Simulation summary

r2SCAN+rVV10 gives a bilayer with In2Se3-tet on top of Mo₀.₂₅W₀.₇₅Te₂ an interlayer binding energy of 14.50 meV/Å², an interlayer distance d of 3.678 angstrom and an interface dipole barrier of 0.043 eV.
r2SCAN+rVV10 gives a bilayer with GaS on top of SiH an interlayer binding energy of 8.25 meV/Å², an interlayer distance d of 2.75 angstrom and an interface dipole barrier of -0.00504 eV.
r2SCAN+rVV10 gives a bilayer with WTeSe on top of BiOBr an interlayer binding energy of 13.86 meV/Å², an interlayer distance d of 3.484 angstrom and an interface dipole barrier of 0.036 eV.
r2SCAN+rVV10 predicts that ZrSeS on Mo0.75W0.25Te2 (remark: unreliable, as it has next to no gap) has an interlayer binding energy of 15.5 meV/Å², an interlayer distance d of 3.57 angstrom and an interface dipole barrier of 0.181 eV.
r2SCAN+rVV10 gives a bilayer with PtO₂ on top of WTe₂ (remark: unreliable, as it has next to no gap) an interlayer binding energy of 18.4 meV/Å² and an interlayer distance d of 3.14 angstrom.
r2SCAN+rVV10 gives a bilayer with CH on top of ZrS₂ (remark: unreliable, as it has next to no gap) an interlayer binding energy of 14.1 meV/Å², an interlayer distance d of 2.78 angstrom and an interface dipole barrier of -0.632 eV.
r2SCAN+rVV10 gives a bilayer with PtTeSe on top of Cu₂WS₄ an interlayer binding energy of 13.58 meV/Å², an interlayer distance d of 3.301 angstrom and an interface dipole barrier of 0.046 eV.
r2SCAN+rVV10 predicts that a bilayer with LaOCl on top of TiNBr has an interlayer binding energy of 10.1 meV/Å², an interlayer distance d of 3.31 angstrom and an interface dipole barrier of -0.0168 eV.
r2SCAN+rVV10 predicts that a bilayer with MgCl₂ on top of Cu₂WS₄ has an interlayer binding energy of 9.38 meV/Å², an interlayer distance d of 3.34 angstrom and an interface dipole barrier of -0.0568 eV.